Calculated properties

According to DFT-r2SCAN, Sr2Mg2Zn15 (R-3m, no. 166) has a DOS at the Fermi level of 0.37 per eV per atom.
According to DFT-r2SCAN, Zr2NiZn (P4/mmm, no. 123) has a DOS at the Fermi level of 0.64 per eV per atom.
According to DFT-r2SCAN, Nb12InSn3 (Pmmm) has a DOS at the Fermi level of 1.43 per eV per atom.
At the DFT-r2SCAN level, Y2Cu2Sn (Immm) shows a DOS at the Fermi level of 0.67 per eV per atom.
At the DFT-r2SCAN level, Pt4ZnAl3 (I4/mmm, no. 139) shows a DOS at the Fermi level of 0.30 per eV per atom.
According to DFT-r2SCAN, Sc3Ni8Ir (R3m, no. 160) has a DOS at the Fermi level of 0.85 per eV per atom.
At the DFT-r2SCAN level, MgCuZn3 (Cmcm, no. 63) shows a DOS at the Fermi level of 0.30 per eV per atom.
At the DFT-r2SCAN level, Zr5TaC6 (C2/m, no. 12) shows a DOS at the Fermi level of 0.17 per eV per atom.